Crystal  Space group  Theory  Net moment per magnetic atom with spins free to turn [μB]
rhombohedral Cu2WReO6  R-3, rhombohedral  r2SCAN+U  0.00